[r²SCAN+rVV10] In2Te2S [#44], at 600 K: phonon frequency at 50% of cumulative κ_lat (grain size 100 nm) = 34 1/cm, phonon frequency at 90% of cumulative κ_lat (grain size 100 nm) = 65 1/cm
[r2SCAN meta-GGA] CrV3Se6 [P-1], at 600 K: phonon frequency at 50% of cumulative κ_lat (grain size 100 nm) = 52 1/cm, phonon frequency at 90% of cumulative κ_lat (grain size 100 nm) = 147 1/cm
[r²SCAN+rVV10] AgIn5Se4S4 [#111], at 600 K: phonon frequency at 50% of cumulative κ_lat (grain size 100 nm) = 35 1/cm, phonon frequency at 90% of cumulative κ_lat (grain size 100 nm) = 80 1/cm
[r²SCAN+U] NiPtIrO6 [#163], at 600 K: phonon frequency at 50% of cumulative κ_lat (grain size 100 nm) = 89 1/cm, phonon frequency at 90% of cumulative κ_lat (grain size 100 nm) = 191 1/cm
[r2SCAN meta-GGA] β-LaSc3(BO3)4, at 300 K: phonon frequency at 50% of cumulative κ_lat (grain size 100 nm) = 105 1/cm, phonon frequency at 90% of cumulative κ_lat (grain size 100 nm) = 289 1/cm
[r2SCAN meta-GGA] Ba7Cl2F12 [#174], at 300 K: phonon frequency at 50% of cumulative κ_lat (grain size 100 nm) = 41 1/cm, phonon frequency at 90% of cumulative κ_lat (grain size 100 nm) = 112 1/cm
[r2SCAN meta-GGA] Ba2CaB2S6 [#12], at 300 K: phonon frequency at 50% of cumulative κ_lat (grain size 100 nm) = 43 1/cm, phonon frequency at 90% of cumulative κ_lat (grain size 100 nm) = 178 1/cm
[r²SCAN+U] perovskite TbMnO3, at 600 K: phonon frequency at 50% of cumulative κ_lat (grain size 100 nm) = 77 1/cm, phonon frequency at 90% of cumulative κ_lat (grain size 100 nm) = 437 1/cm
[r2SCAN meta-GGA] parakeldyshite (Na2ZrSi2O7) [#2], at 300 K: phonon frequency at 50% of cumulative κ_lat (grain size 100 nm) = 77 1/cm, phonon frequency at 90% of cumulative κ_lat (grain size 100 nm) = 434 1/cm
[r2SCAN meta-GGA] Cu2InAlSe4 [#121], at 300 K: phonon frequency at 50% of cumulative κ_lat (grain size 100 nm) = 43 1/cm, phonon frequency at 90% of cumulative κ_lat (grain size 100 nm) = 84 1/cm
[r²SCAN+rVV10] Ag2InGaTe2Se2 [#5], at 300 K: phonon frequency at 50% of cumulative κ_lat (grain size 100 nm) = 34 1/cm, phonon frequency at 90% of cumulative κ_lat (grain size 100 nm) = 86 1/cm
[r²SCAN+rVV10] SiAsS [#2], at 300 K: phonon frequency at 50% of cumulative κ_lat (grain size 100 nm) = 67 1/cm, phonon frequency at 90% of cumulative κ_lat (grain size 100 nm) = 185 1/cm
[r2SCAN meta-GGA] Mn2CrVSe6 [#146], at 600 K: phonon frequency at 50% of cumulative κ_lat (grain size 100 nm) = 58 1/cm, phonon frequency at 90% of cumulative κ_lat (grain size 100 nm) = 125 1/cm
[r2SCAN meta-GGA] BiScO4 [#65], at 600 K: phonon frequency at 50% of cumulative κ_lat (grain size 100 nm) = 103 1/cm, phonon frequency at 90% of cumulative κ_lat (grain size 100 nm) = 287 1/cm
[r²SCAN+rVV10] BaCl2 [#189], at 300 K: phonon frequency at 50% of cumulative κ_lat (grain size 100 nm) = 41 1/cm, phonon frequency at 90% of cumulative κ_lat (grain size 100 nm) = 127 1/cm
[r2SCAN meta-GGA] Ba5Ir2O9 [#150], at 300 K: phonon frequency at 50% of cumulative κ_lat (grain size 100 nm) = 45 1/cm, phonon frequency at 90% of cumulative κ_lat (grain size 100 nm) = 160 1/cm